crystal & symmetry & case & functional & remark & result \\
\hline
triclinic C13H12O2S2 & No. 2 & - & r2SCAN+rVV10 & - & C–H nearest-neighbor distance 1.08 Å; shortest C–C distance 1.39 Å; O–S nearest-neighbor distance 1.50 Å \\
monoclinic scandium(III) telluride (Sc2Te3) & No. 11 & n-type conduction & HSE06 + SOC & - & 600 K Seebeck coefficient when doped to 1e+18 carriers per cubic centimeter -517 μV/K; 600 K Seebeck coefficient when doped to 1e+19 carriers per cubic centimeter -464 μV/K; 600 K Seebeck coefficient when doped to 1e+20 carriers per cubic centimeter -272 μV/K; 600 K Seebeck coefficient when doped to 1e+21 carriers per cubic centimeter -95 μV/K \\
tetragonal ScAgCu2F8 & No. 82 & (001) in-plane biaxial strain of +3.6%, no out-of-plane cell relaxation & PBE0 & - & theoretical band-gap energy 4.0 eV \\
LaVN3 & P1 & - & r²SCAN & signs depend on the cell's orientation & lattice contribution to the linear electro-optic coefficient r33 -6.28 pm/V; lattice contribution to the linear electro-optic coefficient r51 -1.98 pm/V; lattice contribution to the linear electro-optic coefficient r11 3.89 pm/V; lattice contribution to the linear electro-optic coefficient r13 -1.20 pm/V; lattice contribution to the linear electro-optic coefficient r22 2.95 pm/V; lattice contribution to the linear electro-optic coefficient r32 -1.46 pm/V \\
monoclinic Y2NiGa2 & No. 12 & - & r²SCAN & - & unscreened Drude plasma frequency ħω_p 2.95 eV; lowest bare plasma energy over all polarisations 1.71 eV; lowest-energy plasmon 13.77 eV; −ε′/ε″ (633 nm) 0.20; solar absorptance at zero transmittance 45 %; visible light transmission (VLT) through a 10 nm film 33 % \\
orthorhombic BaMg2Ti2O7 & No. 44 & (010) slab, outermost layer BaO, subsurface TiO2, from the bulk band edges & r²SCAN & - & surface electron affinity χ 0.7 eV \\
gallium(III) arsenide (GaAs) & - & Cr substituting for Ga, under the most favorable growth conditions for the defect & r2SCAN with HSE06 band edges & - & defect formation energy of the +1 charge state for E_F at the valence band edge 1.12 eV; defect formation energy of the 0 charge state for E_F at the valence band edge 1.31 eV; defect formation energy of the -1 charge state for E_F at the valence band edge 2.14 eV; defect formation energy of the -2 charge state for E_F at the valence band edge 3.66 eV \\
hexagonal TbCo6Ge6 & No. 191 & - & r²SCAN & - & total magnetic moment μ_tot excluding 4f electrons 0.00 μB per formula unit \\
tetragonal Ta3Cr & No. 123 & - & PET-OMat-S (machine-learned potential) & - & lowest zone-center optical phonon frequency (negative if imaginary) 91.48 cm⁻¹ \\
cubic Laves phase SrPd2 & No. 227 & (110) slab, outermost layer Pd, subsurface SrPd & r²SCAN & - & vacuum work function 3.8 eV \\
trigonal V2Mo2SSe7 & No. 156 & - & HSE06 & - & maximum local spin moment 1.239 μB \\
monoclinic PdAsO4 & No. 10 & (10-1) slab & r²SCAN & - & surface ionization potential (IP) 7.0 eV \\
triclinic La2FeGeO6 & No. 2 & - & r2SCAN+U and HSE06 & - & frequency of the strongest IR mode 369 cm⁻¹; intensity of the strongest IR band 1674 km/mol; total IR intensity 8637 km/mol; highest polar longitudinal optical phonon frequency 688 cm⁻¹ \\
β-RhBi2 & - & - & r2SCAN+rVV10 & - & DOS at E_F 0.18 per eV per atom \\
Ti5PdZn4 & Pmmm & - & r²SCAN & - & shear elastic modulus 60.2 GPa; E 155 GPa; Poisson coefficient 0.29; density 6.56 g/cm³; bulk modulus (K) 123 GPa; universal anisotropy factor A_U 1.5 \\
BaCeAuSe3 & Cmcm & - & r2SCAN+rVV10 shifted to the HSE06 gap & - & theoretical absorption onset relative to the band gap 0.36 eV; photon energy at which the direct absorption coefficient reaches 10 μm⁻¹ 3.75 eV; 589 nm absorption coefficient due to k-conserving transitions 0.00 per μm; ideal solar cell efficiency for a 0.5 μm thick absorber with direct absorption only 6.3 % \\